DFT results

Ta3AlN6 in No. 206 by DFT-r2SCAN -> magnetic moment 0.00 μB/formula unit